DFT results

Calculations on La2MgAu4Zn3 in P-4m2 with r2SCAN meta-GGA yield a 450 nm reflectance of 48 %, a 550 nm reflectance of 63 %, a 633 nm reflectance of 66 % and a 650 nm reflectance of 66 %.
Calculations on Sr₂CoAsN in P4/mmm with r2SCAN meta-GGA yield an interband imaginary permittivity ε″ at 3 eV of 7.0 and an interband imaginary permittivity ε″ at 5 eV of 6.5.